Computed values

| Compound | Symmetry | System | Method | Seebeck coefficient α for a doping density of 1e+18/cm³ at 300 K [μV K⁻¹] | Seebeck coefficient α for a doping density of 1e+19/cm³ at 300 K [μV K⁻¹] | Seebeck coefficient α for a doping density of 1e+20/cm³ at 300 K [μV K⁻¹] | Seebeck coefficient α for a doping density of 1e+21/cm³ at 300 K [μV K⁻¹] |
|---|---|---|---|---|---|---|---|
| defect chalcopyrite CdIn2Te4 | No. 82 | p-type transport | r2SCAN with spin–orbit coupling | 403 | 232 | 118 | 36 |